DFT results

formula & space group & system & functional & lattice thermal conductivity within one 100 nm grain (a) [W/(m K)] & lattice thermal conductivity within one 100 nm grain (b) [W/(m K)] & lattice thermal conductivity within one 100 nm grain (c) [W/(m K)] \\
\hline
monoclinic BaSc$_2$Si$_3$O$_{10}$ & No. 11 & evaluated at temperature T = 300 K & r²SCAN & 3.1 & 2.7 & 3.2 \\
trigonal YAg$_2$ScO$_4$ & No. 164 & evaluated at temperature T = 300 K & r²SCAN & 6.3 & 6.3 & 7.8 \\
tetragonal iron aluminate & No. 141 & evaluated at temperature T = 300 K & r2SCAN+U & 9.6 & 9.6 & 7.8 \\
tetragonal zinc indium selenide & No. 82 & evaluated at temperature T = 600 K & r2SCAN+rVV10 & 1.6 & 1.6 & 1.6 \\